Rb3TbDy2O6 in C2/m; r2SCAN shifted to the HSE06 gap (remark: 4f levels left out); E_onset (direct absorption, α = 1/μm) 5.22 eV; calculated absorption onset relative to the band gap 0.15 eV; E_onset (direct absorption, α = 10/μm) 5.52 eV; absorption coefficient at 589 nm from direct transitions 0.00 per μm; ideal solar cell efficiency for a 0.5 μm thick absorber with direct absorption only 0.0 %
CaLa4Se5 in I4/m; r2SCAN+rVV10; shortest Ca–Se bond length 2.94 angstrom; shortest La–Se bond length 3.02 angstrom
Zr2Nb5WFe11 in P-6m2, double counting: fixed, bands: pbesol, kelvin: 600; PBEsol+DMFT at 600 K with a fixed double counting; percentage of magnetic-ion-derived states at the poorer edge of the DMFT gap Eg, reported as 0 if Eg is zero or set by a wide band 0.00 %
Ba2MgAs2 in P2_1/c; r2SCAN+rVV10; EFG tensor eigenvalue Vzz for Mg -0.40 ×10²¹ V/m²; EFG asymmetry parameter η at the Mg site 0.50; modulus of the magnesium nuclear quadrupole coupling e²Qq/h 1.95 MHz; Mg NQR frequency ν_NQR (highest line) 0.558 MHz
Ba2CaB6O12 in R-3c; r2SCAN; mean Ba Bader volume 24.5 Å³; mean Ca Bader volume 12.3 Å³; mean B Bader volume 1.6 Å³; mean O Bader volume 16.0 Å³
P-1 HfZrO4 (110) [baddeleyite (110)] on a R3c LiNbO3 (11-20) substrate; r2SCAN+rVV10; interface separation energy 2.08 J/m2; shortest nearest-neighbour distance across the interface 2.01 angstrom; potential step due to the interface dipole -0.703 eV
CaY2SnO6 in R3; HSE06; optical dielectric constant 3.58; real part of the refractive index 1.89; birefringence δ 0.046; sub-bandgap reflectance 0.095; optical polarizability 15.3 Å³ per formula unit
CoOsF6 in R-3, (11-20) surface, 13.0 Å film; r2SCAN+rVV10; maximum local spin moment 2.699 Bohr magnetons